First-principles data

Formula, Space group, Method, Remark, Result
WCo7, Pmm2, r²SCAN, another spin order may be lower, total magnetic moment 11.03 μB per formula unit
Sn2Ni2CaO7, "I4/mmm, #139", optPBE-vdW, not the ground state, net magnetic moment 3.83 μB/formula unit
Al4MgAs4Te, "Pca2_1, #29", r2SCAN+rVV10, -, magnetic moment 0.00 μB per formula unit
CuDyOSe, "P4/nmm, #129", r²SCAN, 4f moments left out, magnetic moment 0.00 μB/formula unit
Pt8U4CaSrBa2, "Cmm2, #35", r²SCAN, -, magnetic moment 0.00 μB/formula unit
PdP4S5, "P4_2/mnm, #136", r2SCAN+rVV10, -, total magnetic moment per formula unit 0.00 μB
Ga3Ca2Si, "Pmm2, #25", r²SCAN, -, net magnetic moment 0.00 μB/formula unit
calcium-ferrite-type CaGa2O4, Pnma, HSEsol, -, net moment 0.00 μB/formula unit
AuPt2, "P6_3mc, #186", r²SCAN, -, total spin moment per formula unit 0.00 μB
double perovskite ReNiSr2O6, -, r²SCAN, the magnetic order is undecided, net moment per formula unit 3.0 μB
cesium tetrafluoroberyllate, "F-43m, #216", PBE, -, magnetic moment 0.00 μB/formula unit
ZnMg2Ba2, "C2/c, #15", r²SCAN, -, total magnetization 0.29 μB per formula unit